First-principles data

Task: estimate the r2SCAN and r2SCAN+rVV10 result for Bi2 F2 O1 S1 (space group Pmc2_1).
Answer: largest electrons' part of the Pockels coefficient 1.74 pm/V